DFT results

* Ga4Sb3Bi [P-4m2]: SevenNet-0+D3(BJ) (machine-learned potential) unit-cell volume (8 atoms) 236.3 Å³, volume per atom 29.54 Å³